{"formula": "BaReH9", "sg": "P63/mmc, no. 194", "case": "n-type carriers", "xc": "HSE06+SOC", "peak relaxation-time-normalized power factor at 900 K [×10¹⁰ W/(m K² s)]": 34}
{"formula": "SrCaMnGaO5", "sg": "C2, no. 5", "case": "at T = 600 K", "xc": "r²SCAN+U", "cutoff frequency for 50% of the phonon heat transport in 100 nm grains [cm-1]": 66, "cutoff frequency for 90% of the phonon heat transport in 100 nm grains [cm-1]": 360}